First-principles data

Crystal, Symmetry, Functional, Result
Ca4Ag3Au2, "P-3m1, no. 164", r²SCAN, interband ε2 at 3 eV 3.9; interband ε2 at 5 eV 4.0
BaNiRhP2, "I-4m2, no. 119", r²SCAN, interband ε2 at 3 eV 8.5; interband ε2 at 5 eV 6.8
Ru2Al3, I4/mmm, r²SCAN, interband ε2 at 0.5 eV 15; interband ε2 at 0.75 eV 11; interband ε2 at 1 eV 3.1; interband ε2 at 1.25 eV 8.2; interband ε2 at 1.5 eV 11; interband ε2 at 2 eV 13
Ti3Rh4Zn, R-3m, r²SCAN, interband ε2 at 3 eV 24; interband ε2 at 5 eV 11
CaYMg2Au4, "P4/mmm, no. 123", r²SCAN, interband ε2 at 3 eV 4.2; interband ε2 at 5 eV 4.9
Y2Ir12P7, "P-3, no. 147", r²SCAN, interband ε2 at 0.5 eV 48; interband ε2 at 0.75 eV 28; interband ε2 at 1 eV 22; interband ε2 at 1.25 eV 16; interband ε2 at 1.5 eV 15; interband ε2 at 2 eV 15
CaRuAs2, "P4/nmm, no. 129", r²SCAN, interband ε2 at 3 eV 10; interband ε2 at 5 eV 5.3
Ag5Al4, "P-1, no. 2", r²SCAN, interband ε2 at 0.5 eV 52; interband ε2 at 0.75 eV 35; interband ε2 at 1 eV 33; interband ε2 at 1.25 eV 40; interband ε2 at 1.5 eV 46; interband ε2 at 2 eV 29
L12 LuPd3, -, r²SCAN, interband ε2 at 3 eV 28; interband ε2 at 5 eV 8.6
Ni2AgIn2, "P4/mbm, no. 127", r²SCAN, interband ε2 at 3 eV 14; interband ε2 at 5 eV 8.0
BaLa2Ag2Sn2, "R-3m, no. 166", r²SCAN, interband ε2 at 0.5 eV 15; interband ε2 at 0.75 eV 9.2; interband ε2 at 1 eV 12; interband ε2 at 1.25 eV 21; interband ε2 at 1.5 eV 27; interband ε2 at 2 eV 27
Ba2Sr3Si7, "P-62m, no. 189", r²SCAN, interband ε2 at 3 eV 19; interband ε2 at 5 eV 8.0
LaAu4Zn6, "P-6m2, no. 187", r²SCAN, interband ε2 at 3 eV 8.1; interband ε2 at 5 eV 6.1
Ca2Au6Sn, P-3m1, r²SCAN, interband ε2 at 0.5 eV 50; interband ε2 at 0.75 eV 58; interband ε2 at 1 eV 48; interband ε2 at 1.25 eV 40; interband ε2 at 1.5 eV 29; interband ε2 at 2 eV 16
La2YMg3, "P4/mmm, no. 123", r²SCAN, interband ε2 at 0.5 eV 43; interband ε2 at 0.75 eV 33; interband ε2 at 1 eV 35; interband ε2 at 1.25 eV 34; interband ε2 at 1.5 eV 28; interband ε2 at 2 eV 17
Mg4NiPd2, R-3m, r²SCAN, interband ε2 at 0.5 eV 102; interband ε2 at 0.75 eV 36; interband ε2 at 1 eV 29; interband ε2 at 1.25 eV 22; interband ε2 at 1.5 eV 19; interband ε2 at 2 eV 13
Y3Pt7Ga4, C2/m, r²SCAN, interband ε2 at 0.5 eV 73; interband ε2 at 0.75 eV 44; interband ε2 at 1 eV 31; interband ε2 at 1.25 eV 30; interband ε2 at 1.5 eV 24; interband ε2 at 2 eV 18
BaZnIn, "P63/mmc, no. 194", r²SCAN, interband ε2 at 0.5 eV 50; interband ε2 at 0.75 eV 55; interband ε2 at 1 eV 32; interband ε2 at 1.25 eV 27; interband ε2 at 1.5 eV 25; interband ε2 at 2 eV 8.8
Zr6ZnGa, "Pm-3, no. 200", r²SCAN, interband ε2 at 3 eV 12; interband ε2 at 5 eV 6.8
Zr2TaAu, "Pmmm, no. 47", r²SCAN, interband ε2 at 0.5 eV 65; interband ε2 at 0.75 eV 53; interband ε2 at 1 eV 41; interband ε2 at 1.25 eV 32; interband ε2 at 1.5 eV 26; interband ε2 at 2 eV 24
U2RhC2, "I4/mmm, no. 139", r²SCAN, interband ε2 at 3 eV 18; interband ε2 at 5 eV 8.4
Sc4SiSe3, I4/mmm, r²SCAN, interband ε2 at 0.5 eV 19; interband ε2 at 0.75 eV 12; interband ε2 at 1 eV 5.4; interband ε2 at 1.25 eV 5.5; interband ε2 at 1.5 eV 6.8; interband ε2 at 2 eV 8.2
Y2AuAs, "Cmcm, no. 63", r²SCAN, interband ε2 at 0.5 eV 31; interband ε2 at 0.75 eV 17; interband ε2 at 1 eV 9.1; interband ε2 at 1.25 eV 8.7; interband ε2 at 1.5 eV 9.9; interband ε2 at 2 eV 8.8
La5CoGa2, "Pbam, no. 55", r²SCAN, interband ε2 at 0.5 eV 77; interband ε2 at 0.75 eV 55; interband ε2 at 1 eV 38; interband ε2 at 1.25 eV 34; interband ε2 at 1.5 eV 25; interband ε2 at 2 eV 21